PdFeSb4 [P21/c] was studied in PBEsol+DMFT, where its Sommerfeld coefficient equals 10.590 mJ/(mol K²).